DFT results

trigonal Sr3Sc3Ge2NbO14 (space group P321, trigonal) by GGA-PBEsol → V/N 14.0 A^3/atom
tetragonal ZrSnSb (space group P4/nmm, tetragonal) by r²SCAN → bare plasma frequency ωpl 4.44 eV, square root of the mean-square Fermi velocity 7.19 ×10⁵ m/s, ρλ 19.1 ×10⁻¹⁶ Ω m², minimum plasma frequency 2.17 eV, Drude plasma energy (maximum over directions) 5.22 eV, ρλ product along the best axis 14.1 ×10⁻¹⁶ Ω m²
tetragonal ZrPtIn5 (space group P4/mmm, tetragonal) by r²SCAN → first-neighbor distance r(Pt–In) 2.77 Å, minimum In–In interatomic distance 3.04 Å, first-neighbor distance r(Zr–In) 3.12 Å
monoclinic uranium trioxide (UO3) (space group C2/c, monoclinic) by r²SCAN → theoretical bandgap 2.26 eV [measured: UO3 (phase not stated): band gap = 2.3 eV]
trigonal tin(II) bromide iodide (SnIBr) (space group P3m1, trigonal) by r²SCAN+rVV10 → first-neighbor distance r(Sn–Br) 3.01 Å, first-neighbor distance r(Sn–I) 3.17 Å
CuPS3 (space group P42/mnm) by r²SCAN → V/N 21.1 A^3/atom
hexagonal Y3InO (space group P63/mmc, hexagonal) by HSE → mean density of states in a window of roughly ±0.4 eV centred on EF 0.745 states/eV per atom
Be in place of In at the interface of TiN(001) on InP(001), 1.43×10¹⁴ per cm² by r²SCAN (remark: the Fermi level reaches a band edge; an idealized interface; this method failed its lab check on Si and Ge) → change in n-type Schottky barrier height (doped − undoped) 1.02 eV
alluaudite-type AgMn3(H2AsO4)(AsO4)2 by r²SCAN+U → convex hull distance ΔE_hull 0.0 meV per atom, crystal density 4.60 g/cm³
InSbI4 (space group C2/m) by r²SCAN+rVV10 → convex hull distance ΔE_hull 130 meV per atom, cohesive energy Ec 2.24 eV atom⁻¹, crystal density 4.94 g/cm³, SOC-corrected formation energy -0.345 eV atom⁻¹
orthorhombic BaGaON (space group Pca21, orthorhombic) by r²SCAN (remark: signs depend on the cell's orientation) → piezoelectric stress coefficient e15 0.48 C/m², piezoelectric stress coefficient e24 0.28 C/m², piezoelectric stress coefficient e31 0.08 C/m², piezoelectric stress coefficient e32 0.39 C/m², piezoelectric stress coefficient e33 -0.29 C/m²
tetragonal Mg2Rh2IrZn5 (space group P4/mbm, tetragonal) by r²SCAN → Fermi-level DOS projected onto Rh 4d orbitals (per eV per Rh atom) 0.56, Fermi-level DOS projected onto Ir 5d orbitals (per eV per Ir atom) 0.98, Fermi-level DOS projected onto Zn 3d orbitals (per eV per Zn atom) 0.009